DFT results

compound & space group & method & result \\
\hline
orthorhombic mercury(II) oxide & - & DFT-LDA & cell volume V 114.3 Å³; number of atoms in the cell 8 \\
C6H6N4O2 & P-1, No. 2 & rVV10 & volume of the conventional unit cell 327.0 Å³; number of atoms in the cell 36 \\